Computed values

Q: What does HSE06 give for monoclinic potassium protactinium uranium selenide K2PaUSe4 in P2/m, No. 10?
A: The calculated energy gap is 0.00 eV.

Task: estimate the r2SCAN result for orthorhombic yttrium palladium selenide Y2PdSe in Cmcm, No. 63.
Answer: ρλ figure of merit along the worst transport axis 49.4 ×10⁻¹⁶ Ω m²

Q: What does r2SCAN give for orthorhombic intermetallic Ag3Ga in Imm2, No. 44?
A: The B0 is 98 GPa.

Task: estimate the r2SCAN result for rhombohedral magnesium orthotellurate in R-3, No. 148.
Answer: electron density-of-states effective mass 0.45 m_e, CB effective density of states at room temperature 7.5e+18 per cm³, energy separation between the two lowest conduction bands 1.52 eV, hole eff. mass 6.5 m_e, m*_DOS,h 13 m_e and NV (300 K) 1.1e+21 per cm³

Task: estimate the r²SCAN+U result for orthorhombic MnFe(PO4)2 in Pmc21, No. 26 (remark: without LO-TO splitting).
Answer: highest Γ-point phonon frequency 1209 cm⁻¹

Task: estimate the HSE06 result for monoclinic zinc molybdenum oxide Zn3Mo2O9 in P21/m, No. 11.
Answer: calculated energy gap 4.49 eV

Q: What does r2SCAN give for the (010) surface of Na2UTeO7 in Ama2 (ending in half a plane of Na2Te2 over O and 2 O, from the bulk band edges)?
A: The surface EA is 3.21 eV.

Task: estimate the r2SCAN result for migration of the nickel interstitial in hexagonal lanthanum(III) oxide (neutral) (remark: this method missed its lab check).
Answer: energy barrier for diffusion within the (0 0 1) plane 0.67 eV